First-principles data

Calculations on Cu2InAlTe4 (space group I-4) with derived from AMSET without the carriers' screening of phonons (r²SCAN's bands fitted to HSE06's, with spin-orbit coupling), and from the phonons' Boltzmann equation (r²SCAN+rVV10) yield a peak figure of merit with holes at 600 K for the lattice scaled from 300 K of 0.317.